First-principles data

monoclinic La6As3Te2Se in C2/m, no. 12
functional: r²SCAN+rVV10
reflectance at 450 nm: 28 %
reflectance at 550 nm: 27 %
reflectance at 633 nm: 20 %
reflectance at 650 nm: 18 %

tetragonal Ti2VRu in P4/mmm, no. 123
functional: r2SCAN meta-GGA
net magnetic moment μ: 0.0 μB/atom